| Compound | Symmetry | System | Functional | Remark | Result |
|---|---|---|---|---|---|
| CrSc2TeO8 | Cmmm, no. 65 | - | DFT-r2SCAN | - | hole effective mass along the a axis 4.8 m_e |
| CoPd5P | P4/mmm | - | DFT-r2SCAN | - | volume-specific absorption cross-section σ_abs/V of a small sphere in H₂O (400–700 nm) 14 μm²/μm³; volume-specific absorption cross-section σ_abs/V of a small sphere in H₂O (700–1350 nm) 4.3 μm²/μm³ |
| KHPo | Pm, no. 6 | - | r2SCAN+rVV10 | - | width of the energy range where the principal components of Re ε differ in sign 2.38 eV; average interband ε₂ between 800 and 2500 nm 0.08 |
| CoFeNbLiP2 | P-4m2, no. 115 | - | DFT-r2SCAN | - | highest magnetic moment on any atom 1.49 μ_B; magnetic polarization J 0.00 T; absolute spin polarisation at the Fermi level 0.00 % |
| Th2N2Se | P-3m1, no. 164 | at 600 kelvin | DFT-r2SCAN | - | a-axis lattice thermal conductivity 8.8 W/(m·K); κL along b 8.8 W/(m·K); κph ∥ c 3.8 W/(m·K) |
| Zn2SiS4 | I-42m | at 300 K | DFT-r2SCAN | - | 50% thermal conductivity accumulation frequency 48 cm-1; 90% thermal conductivity accumulation frequency 79 cm-1 |
| In3Zr5Sc | P6_3/mcm, no. 193 | - | DFT-r2SCAN | - | occupation n_3d per Sc atom 1.8; EF-referenced center of mass of the occupied Sc 3d partial DOS -1.21 eV; occupation n_4d per Zr atom 3.1; EF-referenced center of mass of the occupied Zr 4d partial DOS -1.31 eV; occupation n_5s per In atom 1.1; EF-referenced center of mass of the occupied In 5s partial DOS -5.97 eV |
| SrCaFeP2O8 | P-1, no. 2 | - | r2SCAN+U and HSE06 | - | static dielectric constant ε0 9 |
| 1L-MoSi2N4/1L-W0.5Mo0.5Se2 | - | - | r2SCAN+rVV10 | - | interfacial binding energy (Eb) 19.06 meV/Å²; d_int 3.397 Å; interfacial dipole shift -0.139 eV |
| amorphous Si87Sr13 oxide | - | - | r2SCAN+rVV10 | a learned potential made the glass | density ρ 2.601 g/cm^3; E 64.370 GPa; average number of nearest neighbors per cation 4.298; average nearest-neighbor bond length 1.812 Å; formation energy -3.018 eV per atom |
| Mg4CN4 | P2_12_12_1, no. 19 | - | DFT-HSE06 | - | theoretical Eg^dir 3.53 eV; density ρ 2.63 g/cm^3; energy relative to the most stable decomposition products 54 meV atom⁻¹ |
| PrTlS2 | R-3m, no. 166 | - | MACE-MPA-0 (machine-learned potential) | without LO-TO splitting | ω_max(Γ) 236 cm-1 |
| Sc2RuAl3 | P63/mmc | (0001) surface, ending in half a plane of Al over Sc | DFT-r2SCAN | - | mean in-plane tensile surface stress 2.0 N/m |
| K2PdBr4 | P4/mmm | - | DFT-r2SCAN | - | hole polaron coupling constant α 7.0; electron polaron coupling constant α 3.5 |
| BiAu2Na4As | Amm2, no. 38 | - | DFT-r2SCAN | - | average Bader volume per Na atom 10.5 Å^3; average Bader volume per Au atom 33.3 Å^3; average Bader volume per Bi atom 49.0 Å^3; average Bader volume per As atom 39.3 Å^3 |
| CaYCuSe3 | Cmcm | electrons | HSE06 + SOC | - | maximum power factor divided by relaxation time at 300 K 4.4 ×10¹⁰ W/(m K² s); maximum power factor divided by relaxation time at 600 K 12 ×10¹⁰ W/(m K² s); maximum power factor divided by relaxation time at 900 K 22 ×10¹⁰ W/(m K² s) |
| Mg4Pd5Zn | P4/mmm | - | DFT-r2SCAN | - | R at λ = 450 nm 51 %; R at λ = 550 nm 61 %; R at λ = 633 nm 68 %; R at λ = 650 nm 69 % |
| strontium gallium tantalate | C2/m, no. 12 | at 300 kelvin | DFT-r2SCAN | - | 50% thermal conductivity accumulation frequency 114 cm-1 |
| Al4SbAs3 | P-43m, no. 215 | - | r2SCAN+rVV10 | - | Bader partial charge averaged over Al sites 2.02 e; Bader partial charge averaged over Sb sites -1.92 e; Bader partial charge averaged over As sites -2.05 e |
| Pt2NiGe | I4/mcm | - | DFT-r2SCAN | - | Bader partial charge averaged over Pt sites -0.52 e; Bader partial charge averaged over Ni sites 0.31 e; Bader partial charge averaged over Ge sites 0.73 e |
| Ag3CuNa2Cl6 | C2, no. 5 | - | PET-OMat-S (machine-learned potential) | - | Voigt–Reuss–Hill shear modulus 3.93 GPa; Young's modulus (Voigt–Reuss–Hill average) 11.23 GPa; Γ-point frequency of the computational cell's topmost phonon branch 220.3 cm-1; VRH Poisson's ratio 0.429; speed of sound (longitudinal, polycrystalline) 3.078 km/s; isotropic aggregate VS 1.086 km/s |
| MgLaKS3 | Pnma, no. 62 | - | r2SCAN+rVV10 | - | convex hull distance ΔE_hull 41 meV atom⁻¹; cohesive energy per atom 4.69 eV per atom; density ρ 3.30 g/cm^3 |
| Au2Nb | P6/mmm, no. 191 | - | MS-PBEl | - | ΔHf -0.3 eV per atom |
| Ni8As | I4/mmm, no. 139 | - | DFT-r2SCAN | - | average Bader volume per Ni atom 10.5 Å^3; average Bader volume per As atom 13.6 Å^3 |